{"formula": "zinc-blende GeSi", "sg": "F-43m", "case": "Zr on Si's site, in the growth that favours it most", "xc": "r2SCAN with HSE06 band edges", "formation energy with Fermi level at valence band top (charge 0) [eV]": 3.64, "formation energy with Fermi level at valence band top (charge -1) [eV]": 5.04, "formation energy with Fermi level at valence band top (charge -2) [eV]": 6.26, "formation energy with Fermi level at valence band top (charge -3) [eV]": 7.82}
{"formula": "MgCd4Te5", "sg": "R3m", "case": "Cd on Mg's site, in the growth that favours it most", "xc": "r2SCAN+rVV10 with HSE06 band edges", "formation energy with Fermi level at valence band top (charge 0) [eV]": 0.00}
{"formula": "BaMo₄O₈(PO₄)₂", "sg": "I-42m", "case": "V_Mo center, at the defect's most favorable μ limit", "xc": "r2SCAN with HSE06 band edges", "formation energy with Fermi level at valence band top (charge 0) [eV]": 4.71, "formation energy with Fermi level at valence band top (charge -1) [eV]": 6.15, "formation energy with Fermi level at valence band top (charge -2) [eV]": 7.80}
{"formula": "KLi₄NbO₅", "sg": "P-1", "case": "Ba_K center, at the defect's most favorable μ limit", "xc": "r2SCAN with HSE06 band edges", "formation energy with Fermi level at valence band top (charge +1) [eV]": -3.37, "formation energy with Fermi level at valence band top (charge 0) [eV]": 1.34}
{"formula": "InSbS₃", "sg": "Pnma", "case": "V_S center, 4c position, (x, y, z) = (0.0, 0.25, 0.88), growth chemical potentials minimizing the defect's E_form", "xc": "r2SCAN+rVV10 with HSE06 band edges", "remark": "further charges may be stable", "formation energy with Fermi level at valence band top (charge +2) [eV]": -1.33, "formation energy with Fermi level at valence band top (charge 0) [eV]": 1.92, "formation energy with Fermi level at valence band top (charge -1) [eV]": 4.26, "formation energy with Fermi level at valence band top (charge -2) [eV]": 6.27}
{"formula": "Ti2Pd2AlSb", "sg": "I-42d", "case": "Pd vacancy, in the growth that favours it most", "xc": "r2SCAN with HSE06 band edges", "remark": "further charges may be stable", "formation energy with Fermi level at valence band top (charge +2) [eV]": 2.27, "formation energy with Fermi level at valence band top (charge +1) [eV]": 1.91, "formation energy with Fermi level at valence band top (charge 0) [eV]": 2.11, "formation energy with Fermi level at valence band top (charge -3) [eV]": 4.79, "formation energy with Fermi level at valence band top (charge -4) [eV]": 6.00}
{"formula": "La2Pd2O5", "sg": "P42/m", "case": "Mn on Pd's site, in the growth that favours it most", "xc": "r2SCAN with HSE06 band edges", "formation energy with Fermi level at valence band top (charge 0) [eV]": 2.37}
{"formula": "HgCd7Te8", "sg": "F-43m", "case": "Te on Cd's site, site 24g at 0.0 0.25 0.25, in the growth that favours it most", "xc": "r2SCAN+rVV10 with HSE06 band edges", "remark": "further charges may be stable", "formation energy with Fermi level at valence band top (charge +2) [eV]": 0.84, "formation energy with Fermi level at valence band top (charge +1) [eV]": 1.03, "formation energy with Fermi level at valence band top (charge 0) [eV]": 1.46}
{"formula": "Sr(NO3)2", "sg": "Pa-3", "case": "F on O's site, in equilibrium with the phases into which the crystal would decompose", "xc": "r2SCAN with HSE06 band edges", "formation energy with Fermi level at valence band top (charge +1) [eV]": 1.31, "formation energy with Fermi level at valence band top (charge 0) [eV]": 2.44, "formation energy with Fermi level at valence band top (charge -1) [eV]": 6.06}
{"formula": "BiScO₃", "sg": "R3c", "case": "Oᵢ center, at the defect's most favorable μ limit", "xc": "r2SCAN with HSE06 band edges", "remark": "further charges may be stable", "formation energy with Fermi level at valence band top (charge 0) [eV]": 2.19, "formation energy with Fermi level at valence band top (charge -1) [eV]": 4.08, "formation energy with Fermi level at valence band top (charge -2) [eV]": 5.30}
{"formula": "Zn3WN4", "sg": "Pmn21", "case": "interstitial W, in equilibrium with the phases into which the crystal would decompose", "xc": "r2SCAN with HSE06 band edges", "formation energy with Fermi level at valence band top (charge +2) [eV]": 2.80, "formation energy with Fermi level at valence band top (charge +1) [eV]": 4.94}
{"formula": "brownmillerite-type Sr₂In₂O₅", "case": "Hᵢ center, at the defect's most favorable μ limit", "xc": "r2SCAN with HSE06 band edges", "formation energy with Fermi level at valence band top (charge +1) [eV]": -0.85, "formation energy with Fermi level at valence band top (charge -1) [eV]": 3.49}
{"formula": "akimotoite (MgSiO3)", "sg": "R-3", "case": "interstitial Si, in the growth that favours it most", "xc": "r2SCAN with HSE06 band edges", "formation energy with Fermi level at valence band top (charge +4) [eV]": -10.95, "formation energy with Fermi level at valence band top (charge +1) [eV]": 3.77, "formation energy with Fermi level at valence band top (charge 0) [eV]": 10.14, "formation energy with Fermi level at valence band top (charge -1) [eV]": 17.49, "formation energy with Fermi level at valence band top (charge -2) [eV]": 24.14}
{"formula": "BaCu₆Ge₂S₈", "sg": "Pbcm", "case": "Gd_Cu center, site 8e, (x, y, z) = (0.44, 0.59, 0.55), μ limit with the lowest defect E_form", "xc": "r2SCAN with HSE06 band edges", "remark": "further charges may be stable", "formation energy with Fermi level at valence band top (charge +1) [eV]": 1.40, "formation energy with Fermi level at valence band top (charge 0) [eV]": 2.44, "formation energy with Fermi level at valence band top (charge -1) [eV]": 4.32, "formation energy with Fermi level at valence band top (charge -2) [eV]": 5.93}
{"formula": "ZnInGeAs3", "sg": "Cm", "case": "Zn vacancy, in the growth that favours it most", "xc": "r2SCAN+rVV10 with HSE06 band edges", "remark": "further charges may be stable", "formation energy with Fermi level at valence band top (charge -1) [eV]": 1.90, "formation energy with Fermi level at valence band top (charge -2) [eV]": 1.99}
{"formula": "orthorhombic CaSnO₃", "case": "Sn_Ca center, at the defect's most favorable μ limit", "xc": "r2SCAN with HSE06 band edges", "formation energy with Fermi level at valence band top (charge +2) [eV]": -5.06, "formation energy with Fermi level at valence band top (charge 0) [eV]": 1.34}